First-principles data

1. Fe3Pd4Al8 intermetallic (I4/mmm): r²SCAN unit-cell volume 421.5 Å³, number of formula units Z 2
2. K2BiIO6 (Fm-3m): PBE unit-cell volume (Z = 4) 610.4 Å³
3. InLiSn (F-43m): PBEsol unit-cell volume 266.6 Å³, number of atoms in the cell 12
4. Ni2PtAgCu4 (Pmm2): optPBE-vdW unit-cell volume 104.6 Å³, number of formula units Z 1
5. TmPO4 (thulium(III) phosphate) (I41/amd): vdW-DF-cx unit-cell volume (Z = 4) 276.2 Å³, volume per atom 11.51 Å³
6. Ba3CrO6 (barium chromium oxide) (Cmc21): r²SCAN unit-cell volume (40 atoms) 807.6 Å³, volume per atom 20.19 Å³
7. LaSnAgN (lanthanum tin silver nitride) (Cmcm): SevenNet-l3i5 (machine-learned potential) unit-cell volume (16 atoms) 333.2 Å³
8. zinc-blende indium monophosphide: PET-MAD-S 1.6 (machine-learned potential) unit-cell volume 205.7 Å³, number of formula units Z 4
9. Mg2Zn2SSe2Te (Amm2): PBEsol unit-cell volume 397.3 Å³, number of formula units Z 2
10. TaNbS5 (tantalum niobium sulfide) (I4mm): PBE unit-cell volume (Z = 2) 482.0 Å³
11. Ti2Nb4Mo8AlAg (C2/m): PET-OMat-S (machine-learned potential) unit-cell volume 524.7 Å³, number of formula units Z 2
12. Tl2CdSe2 (thallium cadmium selenide) (Pbam): PBEsol unit-cell volume (Z = 2) 281.6 Å³